| crystal | space group | method | √⟨v_F²⟩ [10⁵ m/s] | plasma frequency for light polarized along a [eV] | b-axis plasma energy ħω_p [eV] | Drude plasma frequency for E ∥ c [eV] |
|---|---|---|---|---|---|---|
| Ta3B2 | P4/mbm | r2SCAN | 6.66 | 4.32 | 4.32 | 5.50 |